Computed values

formula & space group & functional & remark & result \\
\hline
BaCaGe4S10 & P1 & SevenNet-l3i5 (machine-learned potential) & - & unit cell volume 385.8 Å³; number of formula units Z 1 \\
RbCrTi3O8 & Cm & r²SCAN+rVV10 & - & unit cell volume (Z = 2) 301.6 Å³ \\
tetragonal Ca2Fe2O5 & No. 123 & r²SCAN+U & - & unit cell volume (9 atoms) 108.5 Å³; volume per atom 12.05 Å³ \\
KBaNbO4 & Cmc21 & r²SCAN & - & unit cell volume 441.8 Å³; number of formula units Z 4; volume per atom 15.78 Å³ \\
trigonal Pa9O2N14 & No. 147 & r²SCAN & - & unit cell volume (25 atoms) 358.5 Å³ \\
tetragonal TiNiCu & No. 107 & EAM (force field) & doubtful: it relaxed to a cell whose proportions differ from the given one's by over 8% & unit cell volume (6 atoms) 81.11 Å³; volume per atom 13.52 Å³ \\
monoclinic OsRu3P8 & No. 12 & GGA-PBEsol & - & unit cell volume 344.5 Å³; number of formula units Z 2 \\
Pb4GeSe5 & I4 & GGA-PBEsol & - & unit cell volume 546.0 Å³; number of formula units Z 2 \\
tetragonal Ag6TlPo4 & No. 139 & r²SCAN & - & unit cell volume (22 atoms) 615.3 Å³; volume per atom 27.97 Å³ \\
tetragonal LiCd2AlTe4 & No. 82 & HSE & - & unit cell volume 517.6 Å³; number of formula units Z 2 \\
Ta2O5 & Pmmn & CHGNet 0.3.0 (machine-learned potential) & - & unit cell volume (14 atoms) 198.3 Å³; volume per atom 14.16 Å³ \\
monoclinic Hf6AlP2 & No. 15 & r²SCAN+rVV10 & - & unit cell volume 656.6 Å³; number of formula units Z 4; volume per atom 18.24 Å³ \\
trigonal SrTlO6I & No. 149 & PET-OMAD-S+D3(BJ) (machine-learned potential) & - & unit cell volume 136.8 Å³; number of formula units Z 1 \\
orthorhombic NbIrSi & No. 74 & GGA-PBEsol & - & unit cell volume (Z = 4) 173.7 Å³ \\
trigonal Co8NiPt & No. 156 & EAM (force field) & - & unit cell volume 114.8 Å³; number of formula units Z 1 \\
monoclinic CsRb2Ir3Se6 & No. 8 & MACE-MPA-0 (machine-learned potential) & - & unit cell volume (24 atoms) 610.0 Å³ \\
orthorhombic In2B2N3P & No. 44 & GGA-PBEsol & - & unit cell volume 201.3 Å³; number of atoms in the cell 16 \\
tetragonal MgZr6Al & No. 123 & r²SCAN & - & unit cell volume 173.7 Å³; number of formula units Z 1; volume per atom 21.71 Å³ \\
orthorhombic ZnGeAs2 & No. 43 & GGA-PBEsol & - & unit cell volume 717.5 Å³; number of atoms in the cell 32 \\
hexagonal Ni3Si & No. 194 & GGA-PBEsol & - & unit cell volume 83.12 Å³; number of atoms in the cell 8 \\
tetragonal Ba3Ni2Ge2S3 & No. 139 & r²SCAN+rVV10 & - & unit cell volume 484.0 Å³; number of atoms in the cell 20; volume per atom 24.20 Å³ \\
antiperovskite La3InO & - & DFT-LDA & - & unit cell volume (5 atoms) 122.4 Å³ \\
triclinic MgV4O10 & No. 2 & r²SCAN+U & - & unit cell volume 182.0 Å³; number of atoms in the cell 15 \\
rhombohedral Pt3Sn2Pb & No. 155 & HSE & - & unit cell volume (hexagonal axes) 747.5 Å³; number of formula units Z 6 \\
tetragonal Ru2InSn & No. 123 & BEEF-vdW & - & unit cell volume 68.01 Å³; number of formula units Z 1; volume per atom 17.00 Å³ \\
tetragonal Ir4Zn5 & No. 139 & r²SCAN & - & unit cell volume (Z = 2) 247.6 Å³ \\
Ba2In2O5 & Ima2 & r²SCAN & - & unit cell volume 613.4 Å³; number of atoms in the cell 36; volume per atom 17.04 Å³ \\
monoclinic CrRh3O6 & No. 7 & r²SCAN & - & unit cell volume (Z = 2) 199.2 Å³ \\
SrFe(PO4)F2 & P21/c & r²SCAN+U & - & unit cell volume (Z = 4) 437.8 Å³; volume per atom 12.16 Å³ \\
trigonal LaScPd2Zn2 & No. 164 & r²SCAN & - & unit cell volume (Z = 1) 118.9 Å³ \\
rhombohedral BaRhCu2 & No. 160 & PET-OMat-S (machine-learned potential) & - & unit cell volume (hexagonal axes) 267.7 Å³; number of formula units Z 3 \\
LuYAl2O6 & Ibca & r²SCAN & - & unit cell volume 1835 Å³; number of atoms in the cell 160; volume per atom 11.47 Å³ \\